First-principles data

monoclinic BaO₃Sn₂ (C2, no. 5) by r2SCAN => splitting of the top two valence bands 0.44 eV
Ga2TiO5 (Cmcm) by r2SCAN => splitting of the top two valence bands 0.07 eV
monoclinic HKS (P2₁/m, no. 11) by r2SCAN => splitting of the top two valence bands 0.00 eV
monoclinic C₁₂H₁₈N₂O₂ (P2₁/c, no. 14) by r2SCAN+rVV10 => splitting of the top two valence bands 0.00 eV
monoclinic C₆H₈Cl₄N₄Pd (P2₁/c, no. 14) by r2SCAN+rVV10 => splitting of the top two valence bands 0.00 eV
orthorhombic NaP₂S₆Sc (Fdd2, no. 43) by r2SCAN => splitting of the top two valence bands 0.00 eV
orthorhombic Cl₇H₁₅N₆Ta₂ (Cmcm, no. 63) by r2SCAN+rVV10 => splitting of the top two valence bands 0.00 eV
RbYbCl3 (P63/mmc) by r2SCAN+rVV10 => splitting of the top two valence bands 0.00 eV
monoclinic C₁₃H₁₅N₃S (Cc, no. 9) by r2SCAN+rVV10 => splitting of the top two valence bands 0.00 eV
HfO2 (P42/nmc) by r2SCAN => splitting of the top two valence bands 0.00 eV
orthorhombic BaS₄Y₂ (Pnma, no. 62) by r2SCAN+rVV10 => splitting of the top two valence bands 0.00 eV
monoclinic O₁₂SSi₂Ta₂ (Cc, no. 9) by r2SCAN => splitting of the top two valence bands 0.16 eV
monoclinic Ca₂InO₆V (P2₁/c, no. 14) by r2SCAN => splitting of the top two valence bands 0.00 eV
orthorhombic F₂Ga₂O₄Si (Pnma, no. 62) by r2SCAN => splitting of the top two valence bands 0.00 eV
Ca2(CN2)F2 (P-3m1) by r2SCAN => splitting of the top two valence bands 0.00 eV
triclinic Ba₂S₆Se (P-1, no. 2) by r2SCAN+rVV10 => splitting of the top two valence bands 0.28 eV
tetragonal Bi₂FO₄Y (P4/mmm, no. 123) by r2SCAN => splitting of the top two valence bands 0.47 eV
monoclinic Ba₂P₂Si (P2₁/c, no. 14) by r2SCAN+rVV10 => splitting of the top two valence bands 0.29 eV
triclinic C₂₄H₂₆N₄O₄ (P-1, no. 2) by r2SCAN+rVV10 => splitting of the top two valence bands 0.33 eV
monoclinic F₆K₃NaRb₂ (C2/m, no. 12) by r2SCAN => splitting of the top two valence bands 0.00 eV
monoclinic Ba₃Mg₂O₁₄Si₄Sr (Cm, no. 8) by r2SCAN => splitting of the top two valence bands 0.00 eV
rhombohedral H₈K₂SrZn₂ (R-3m, no. 166) by r2SCAN => splitting of the top two valence bands 0.19 eV
orthorhombic InNaOS (Pmc2₁, no. 26) by r2SCAN => splitting of the top two valence bands 0.00 eV
rhombohedral C₁₅H₂₁Br₃ (R3, no. 146) by r2SCAN+rVV10 => splitting of the top two valence bands 0.01 eV
orthorhombic I₃InTl₂ (Immm, no. 71) by r2SCAN+rVV10 => splitting of the top two valence bands 0.79 eV
cubic Br₆Fr₂InTl (Fm-3m, no. 225) by r2SCAN+rVV10 => splitting of the top two valence bands 0.88 eV
Sr2AgSbO6 (P21/c) by r2SCAN => splitting of the top two valence bands 0.00 eV
tetragonal CaGe₄In₂Ir₄ (I-42m, no. 121) by r2SCAN => splitting of the top two valence bands 0.44 eV
monoclinic Li₂Se₃Sn (Cc, no. 9) by r2SCAN+rVV10 => splitting of the top two valence bands 0.14 eV
triclinic C₁₁H₁₄O₃ (P1, no. 1) by r2SCAN+rVV10 => splitting of the top two valence bands 0.11 eV
tetragonal CdGeRb₂Te₄ (I-42m, no. 121) by r2SCAN+rVV10 => splitting of the top two valence bands 0.00 eV
triclinic C₁₆H₁₀N₂O₃ (P-1, no. 2) by r2SCAN+rVV10 => splitting of the top two valence bands 0.17 eV